Simulation summary

crystal; space group; method; 450 nm reflectance [%]; 550 nm reflectance [%]; 633 nm reflectance [%]; 650 nm reflectance [%]
YTiP2; R-3m; r2SCAN meta-GGA; 43; 39; 40; 40